Calculated properties

Calculations on CsLiUBr6 (P-31c) with r²SCAN+U yield an energy above hull of 27 meV/atom and a density of 3.89 g/cm³.
With HSE06, we obtain for Rb2Mn(SO4)F3 (P21/c) a calculated band gap of 3.60 eV.